Simulation summary

crystal, space group, functional, result
Ca₃AlAs₃, "Pnma, #62", HSE06, calculated least direct gap 1.32 eV
CaAl₂C₂, "P-3m1, #164", HSE06, calculated least direct gap 2.77 eV; calculated band gap with spin-orbit coupling 1.59 eV
MgAl₂Te₄, "I-4, #82", HSE06, calculated least direct gap 2.98 eV
Ra₃RhO₆, "C2/m, #12", HSE06, calculated least direct gap 1.57 eV